DFT results

crystal & symmetry & system & method & result & observed \\
\hline
Ho$_2$OSeF$_2$ & P6$_3$/m & - & DFT (r2SCAN) & isochoric molar heat capacity at 50 K 30.0 J/(mol K); isochoric molar heat capacity at 100 K 71.4 J/(mol K); isochoric molar heat capacity at 200 K 114.0 J/(mol K); isochoric molar heat capacity at 298 K 130.8 J/(mol K); isochoric molar heat capacity at 600 K 144.6 J/(mol K); isochoric molar heat capacity at 1000 K 147.6 J/(mol K) & - \\
InZnCaBa & F$\bar{4}$3m & - & DFT (r2SCAN) & convex hull distance ΔE$_{hull}$ 97 meV atom⁻¹; cohesive energy E$_c$ 2.34 eV/atom; DOS at the Fermi level 0.77 per eV per atom; bare electronic specific heat coefficient γ 7.28 mJ/(mol K²); D$_{calc}$ 4.66 g cm⁻³ & - \\
rubidium tetrachloroaurate (RbAuCl$_4$) & C2/c & - & r2SCAN+rVV10 & vibrational contribution to the entropy at 50 K 50.4 J/(mol K); vibrational contribution to the entropy at 100 K 108.6 J/(mol K); vibrational contribution to the entropy at 200 K 190.8 J/(mol K); vibrational contribution to the entropy at 298 K 244.8 J/(mol K); vibrational contribution to the entropy at 600 K 346.2 J/(mol K); vibrational contribution to the entropy at 1000 K 421.8 J/(mol K) & - \\
Mo$_5$Si$_3$C Nowotny phase & - & - & PET-MAD corrected by r2SCAN, by thermodynamic integration & melting temperature T$_m$ 2044 K; ΔH$_{fus}$ (DFT-corrected potential) 292.5 kJ/mol; ΔV$_{fus}$/V (interatomic potential with DFT correction) 6.9 % & - \\
Al$_3$Pt$_5$ & Pbam & - & DFT (r2SCAN) & isochoric molar heat capacity at 50 K 67.2 J/(mol K); isochoric molar heat capacity at 100 K 126.4 J/(mol K); isochoric molar heat capacity at 200 K 172.8 J/(mol K); isochoric molar heat capacity at 298 K 186.4 J/(mol K); isochoric molar heat capacity at 600 K 196.0 J/(mol K); isochoric molar heat capacity at 1000 K 198.4 J/(mol K) & - \\
La4BiTeSe2 & P2/m & - & r2SCAN+rVV10 & convex hull distance ΔE$_{hull}$ 20 meV atom⁻¹; cohesive energy E$_c$ 5.34 eV/atom; DOS at the Fermi level 0.47 per eV per atom; bare electronic specific heat coefficient γ 8.96 mJ/(mol K²); D$_{calc}$ 6.93 g cm⁻³; E$_{form}$ (SOC) -1.911 eV/atom & - \\
Pd5Pt2Au & C2/m & - & DFT (r2SCAN) & convex hull distance ΔE$_{hull}$ 81 meV atom⁻¹; cohesive energy E$_c$ 4.38 eV/atom; DOS at the Fermi level 1.42 per eV per atom; bare electronic specific heat coefficient γ 26.88 mJ/(mol K²); D$_{calc}$ 15.02 g cm⁻³; E$_{form}$ (SOC) 0.023 eV/atom & - \\
CuC$_2$N$_2$Se$_2$ & P$\bar{1}$ & on the lattice of CuC2N2S2 & PBEsol+DMFT & electronic specific-heat coefficient γ 12.320 mJ/(mol K²) & - \\
Nb$_2$Ta$_4$Hf & Ama2 & - & DFT (r2SCAN) & convex hull distance ΔE$_{hull}$ 86 meV atom⁻¹; cohesive energy E$_c$ 7.21 eV/atom; DOS at the Fermi level 0.64 per eV per atom; bare electronic specific heat coefficient γ 10.57 mJ/(mol K²); D$_{calc}$ 13.68 g cm⁻³; E$_{form}$ (SOC) 0.078 eV/atom & - \\
Cu & Fm-3m & - & DFT (r2SCAN) & vibrational contribution to the entropy at 50 K 2.1 J/(mol K); vibrational contribution to the entropy at 100 K 9.4 J/(mol K); vibrational contribution to the entropy at 200 K 22.5 J/(mol K); vibrational contribution to the entropy at 298 K 31.6 J/(mol K); vibrational contribution to the entropy at 600 K 48.5 J/(mol K); vibrational contribution to the entropy at 1000 K 61.1 J/(mol K) & standard entropy 33 J/(mol K) (cubic) \\
Sn$_3$InSe$_4$ & P4/mmm & - & r2SCAN+rVV10 & convex hull distance ΔE$_{hull}$ 65 meV atom⁻¹; cohesive energy E$_c$ 3.44 eV/atom; DOS at the Fermi level 0.17 per eV per atom; bare electronic specific heat coefficient γ 3.12 mJ/(mol K²); D$_{calc}$ 6.20 g cm⁻³; E$_{form}$ (SOC) -0.448 eV/atom & - \\
calcium fluoride (CaF$_2$) & Fm$\bar{3}$m & started as fluorite & DFT-PBEsol & min. optical phonon freq. at Γ (imag. as negative) 249.8 cm^-1; direction-averaged CLTE at 300 K 19.06 ppm/K; thermodynamic Grüneisen parameter γ$_{th}$ at 300 K 1.810; Cp (300 K) 67.80 J/(mol K); 298.15 K entropy 69.66 J/(mol K) & linear thermal expansion coefficient 20 10⁻⁶/K (polycrystal, 298 to 573 K, Irtran 3), Grüneisen parameter 1.7 (derived from expansion, compressibility and heat capacity), heat capacity 66.9 J/(mol K) (fluorite, single crystal, 296.5 K), standard entropy 68.5 J/(mol K) (298 K) \\
Ba4TeSeI2 & No. 10 & - & r2SCAN+rVV10 & vibrational contribution to the entropy at 50 K 83.2 J/(mol K); vibrational contribution to the entropy at 100 K 188.8 J/(mol K); vibrational contribution to the entropy at 200 K 317.6 J/(mol K); vibrational contribution to the entropy at 298 K 395.2 J/(mol K); vibrational contribution to the entropy at 600 K 533.6 J/(mol K); vibrational contribution to the entropy at 1000 K 635.2 J/(mol K) & - \\
ordered Ga$_{0.5}$Al$_{1.5}$O$_3$ & R$\bar{3}$ & - & DFT (r2SCAN) & vibrational contribution to the entropy at 50 K 1.0 J/(mol K); vibrational contribution to the entropy at 100 K 7.0 J/(mol K); vibrational contribution to the entropy at 200 K 31.0 J/(mol K); vibrational contribution to the entropy at 298 K 58.5 J/(mol K); vibrational contribution to the entropy at 600 K 127.5 J/(mol K); vibrational contribution to the entropy at 1000 K 186.5 J/(mol K) & - \\
CrZrWN3 & P3m1 & - & PBEsol+DMFT & electronic specific-heat coefficient γ 12.132 mJ/(mol K²) & - \\
Pd$_4$Sr$_2$Sb$_3$As & P$\bar{4}$m2 & - & DFT (r2SCAN) & convex hull distance ΔE$_{hull}$ 12 meV atom⁻¹; cohesive energy E$_c$ 3.88 eV/atom; DOS at the Fermi level 0.43 per eV per atom; bare electronic specific heat coefficient γ 10.0 mJ/(mol K²); D$_{calc}$ 7.63 g cm⁻³; E$_{form}$ (SOC) -0.822 eV/atom & - \\